{"formula": "hexagonal Hf₃NiPd₂Al₃", "sg": "P6̄2m", "xc": "r2SCAN", "aluminum 3p occupation number per atom": 2.4, "band center ε_3p − EF of occupied Al states [eV]": -3.16}
{"formula": "Ga2S2Te", "sg": "I41md", "xc": "PET-OMAD-S+D3(BJ) (machine-learned potential)", "isotropic average of the lattice thermal conductivity tensor at 300 K [W m-1 K-1]": 1.473, "basal-plane (⊥ c) lattice thermal conductivity at T = 300 K [W m-1 K-1]": 1.477, "κL,c(300 K) [W m-1 K-1]": 1.464, "orientation-averaged phonon thermal conductivity at 300 K for isotopically pure material [W m-1 K-1]": 1.488}
{"formula": "SnO₂ glass", "case": "As-for-Sn substitution (AsSn), mean across sites", "xc": "HSE06", "remark": "this method failed its lab check; a learned potential made the glass; often metastable", "transition level ε(+1/0) measured from the VBM [eV]": 3.30, "donor ionization energy (+1/0) [eV]": -0.97, "acceptor ionization energy (0/-1) [eV]": 2.12, "transition level ε(0/-1) measured down from the CBM [eV]": 0.21, "transition level ε(+1/-1) measured from the VBM [eV]": 2.72, "transition level ε(+1/-1) measured down from the CBM [eV]": -0.41}
{"formula": "tetragonal Os₈Al", "sg": "I4/mmm", "xc": "PET-OMat-S (machine-learned potential)", "remark": "without LO-TO splitting", "highest Γ-point phonon frequency [1/cm]": 386}
{"formula": "AcHfIrO6", "sg": "P312", "case": "193Ir Mössbauer spectrum", "xc": "r2SCAN", "isomeric shift of iridium referred to Ir metal [mm/s]": -0.20}
{"formula": "wurtzite indium monophosphide", "sg": "P6₃mc", "xc": "PBEsol", "C33 [GPa]": 130.0, "C44 [GPa]": 26.43, "Poisson's ratio (Voigt–Reuss–Hill average)": 0.294, "Vickers hardness predicted by an empirical model [GPa]": 4.818, "polycrystalline longitudinal sound velocity [km s⁻¹]": 4.785, "shear sound speed (polycrystalline) [km s⁻¹]": 2.586, "lab value": "InP (F-43m): longitudinal speed of sound 5.13 km/s, transverse speed of sound 3.08 km/s; InP (cubic, F-43m): Knoop hardness 535 kgf/mm² (298 K); InP (zincblende, F-43m): Poisson's ratio 0.369 (300 K, stress and strain within {111} plane; derived from measured elastic constants, ultrasonic wave velocity)"}
{"formula": "monoclinic LiLa₂RuO₆", "sg": "C2/m", "case": "(001) biaxial strain, ε = -2.4%", "xc": "HLE16", "magnetic moment per atom [μB/atom]": 0.30}
{"formula": "tetragonal Co₉Ge₄B₂", "sg": "I4̄2m", "xc": "r2SCAN", "remark": "metallic, and in good metals electrons carry most of the heat", "Pugh ratio (K/G)": 2.20, "speed of sound (longitudinal) [km s⁻¹]": 6.17, "shear wave velocity [km s⁻¹]": 3.28, "mean sound speed [km s⁻¹]": 3.66, "Debye temperature (ΘD) [K]": 495, "minimum lattice thermal conductivity κ_min [W m-1 K-1]": 1.5}